Computed values

Compound; Symmetry; Case; Functional; Result
Tl24PbZn7Cl40; I-4m2; -; HSEsol; total magnetic moment per atom 0.0 μ_B/atom
Co(NO3)2·2H2O; P21/c, No. 14; -; r²SCAN+U; "mass density 2.47 g/cc; E_compound − E_competing phases -19 meV atom⁻¹"
orthorhombic RbO(001) grown on orthorhombic CaZrO3(010), fit 2; -; -; r²SCAN+rVV10; "work per unit area to separate the interface into two free surfaces 0.197 J/m2; minimum atom–atom distance between film and substrate 3.08 Å; interface dipole (ID) -0.119 eV"
Cr2C; Pnnm; -; r2SCAN; "elastic tensor component C44 119 GPa; elastic tensor component C55 120 GPa; elastic tensor component C66 108 GPa"
Pd3Ni3Ge2Si; P-62m, No. 189; (10-10) surface, 21.5 Å film; r²SCAN+rVV10; near-Fermi-level density of states (DOS, window half-width ≈ 0.2 eV) 0.304 states/eV per atom
BaSrAg2S2F2; P4mm, No. 99; holes; HSE06 + SOC; "peak thermoelectric power factor per relaxation time at 300 K 16 ×10¹⁰ W/(m K² s); peak thermoelectric power factor per relaxation time at 600 K 28 ×10¹⁰ W/(m K² s); peak thermoelectric power factor per relaxation time at 900 K 36 ×10¹⁰ W/(m K² s)"
NaMn(CO3)(PO4); P21, No. 4; -; r²SCAN+U; Weiss temperature θW -22 K
CaY2RhO6; P21/c, No. 14; -; r2SCAN; "elastic tensor component C44 67.8 GPa; elastic tensor component C55 40.8 GPa; elastic tensor component C66 82.8 GPa; elastic tensor component C15 -6.6 GPa; elastic tensor component C25 -23.8 GPa"